DFT results

| formula | symmetry | method | cell volume V (Z = 2) [Å³] |
|---|---|---|---|
| Au4Si | I-42m | PET-OMat-S (machine-learned potential) | 184.8 |